hexagonal close-packed zinc by r2SCAN meta-GGA => ΔE$_f$ 0.00 eV/atom
WMoS$_3$Se (space group No. 164), bromine atom occupying a sulfur lattice site (site 2 of 3), 1/18 substitution by rVV10 (remark: doubtful) => M$_{tot}$ per cell 0.250 Bohr magnetons, maximum site-projected spin moment 0.057 Bohr magnetons
Co$_2$Ga$_2$Ge (space group No. 164), (10$\bar{1}$0) face, 13.7-Å-thick slab by r2SCAN meta-GGA => E$_{surf}$ 1.88 J/m²
amorphous As28Ge8Se59S5 by r2SCAN+rVV10 (remark: a learned potential made the glass) => mass per unit volume 4.24 g/cm3